Calculated properties

Crystal; Space group; Functional; Cell volume [Å³]; Number of formula units Z; Volume per atom [Å³]
CdZnSe2; P3m1; PBE; 106.6; 1; 26.65